Calculated properties

TaIrB (Pmma), Ir-193 Mossbauer data; r2SCAN; average Mössbauer isomer shift (IS) referenced to iridium metal: 0.57 mm/s